Computed values

Be13 Np1 in Fm-3c, (111) facet, outermost layer 3 Be, subsurface Np and, on the other side, outermost layer 3 Be, subsurface Be by r2SCAN meta-GGA → surface energy averaged over both terminations 2.52 J m⁻², directionally averaged mean tensile surface stress f 1.3 N/m
Cr0.262Mo0.738Si2 in P6_222, random substitutional alloy by r2SCAN meta-GGA → E_mix 16.3 meV per atom, interaction parameter Ω 0.253 eV per shared site, crystal density 6.04 g cm⁻³, relative volume of mixing ΔV_mix/V_Vegard 0.5 %
Cl4 Li1 Mg1 Na1 in P2/m by r2SCAN meta-GGA → electron band mass 0.42 m_e
Ga1 In1 O4 Zn1 in R3m, Gd_In center by DD-RSH-CAM (remark: 4f levels left out) → (0/+) level relative to the valence band maximum 1.06 eV, (0/+) level's depth below the conduction band minimum 3.41 eV
Cu2 O5 Sr2 in Pbam by r2SCAN meta-GGA → V/N 12.3 A^3/atom
Ga2 S5 Sr1 Zn1 in R-3c by r2SCAN meta-GGA → heat of formation -0.99 eV per atom
Ba1 O14 Sr4 U3 in Cmce by r2SCAN meta-GGA → hole eff. mass (b direction) 2.4 m_e, a-axis hole effective mass 4.7 m_e, hole eff. mass (c direction) 7.0 m_e
Mo1 S8 W3 in P-6m2, 3d core orbital of molybdenum, reference: molybdenum, in space group 229 by r2SCAN meta-GGA → binding energy below the valence band edge 228.79 eV, core-electron binding energy shift (ΔCEBE) 0.89 eV, initial-state contribution to the core-level shift 0.65 eV, final-state contribution to the core-level shift 0.24 eV
Ag1 Cu3 In3 in I4mm by DFT (PBEsol) → V/N 17.0 A^3/atom
Sr2BiTaO6 in C2/m by r2SCAN meta-GGA → Ta–O nearest-neighbor distance 1.99 Å, Bi–O nearest-neighbor distance 2.33 Å, Sr–O nearest-neighbor distance 2.49 Å
Ag4 Sb1 Se4 in C2/m by r²SCAN+rVV10 → ωp 2.78 eV, r.m.s. Fermi speed 4.61 ×10⁵ m/s, resistivity–mean free path product (ρλ) 31.2 ×10⁻¹⁶ Ω m², plasma frequency along the direction where it is lowest 1.57 eV, maximum Drude plasma frequency 3.72 eV, product of bulk resistivity and mean free path (ρ0λ) along the optimal axis 18.4 ×10⁻¹⁶ Ω m²
delta′-Ti2N by r2SCAN meta-GGA → plasma frequency along the a axis 3.3 eV, Drude plasma energy ħω_p in the c direction 2.7 eV
Ca2 O6 Rh1 Sc1 in P2_1/c by r2SCAN meta-GGA → Rh–O nearest-neighbor distance 1.95 Å, Sc–O nearest-neighbor distance 2.07 Å, Ca–O nearest-neighbor distance 2.33 Å
Na2 Nb1 O4 Ta1 in P-6m2, temperature: 300 by Boltzmann equation in PET-MAD, on a structure that the potential relaxed and DFT didn't → relative coherence contribution to the lattice thermal conductivity at 300 K (BTE, machine-learned potential) 0.43 %, four-phonon scattering fraction for heat-carrying phonons at 300 K (BTE, MLIP) 6.9 %, phonon MFP at 50% of cumulative κL at 300 K from the Boltzmann transport equation with an MLIP 56.9 nm, lattice thermal conductivity along the a axis at 300 K from the Boltzmann transport equation with a machine learning interatomic potential 45.20 W/(m·K), κph,b (300 K, MLIP + BTE) 45.20 W/(m·K), lattice thermal conductivity κL in the c direction at 300 K from the phonon BTE with a machine learning interatomic potential 5.90 W/(m·K)
In2 Pt5 S6 in P2_1/c by r2SCAN meta-GGA → elastic tensor component C11 115 GPa, elastic tensor component C12 46.3 GPa, elastic tensor component C13 66.8 GPa, elastic tensor component C22 129 GPa, elastic tensor component C23 41.3 GPa, elastic tensor component C33 86.8 GPa
Dy1 Rb2 S4 Tb1 in P2/m by HSE06 hybrid DFT (remark: 4f levels left out) → calculated band gap 3.18 eV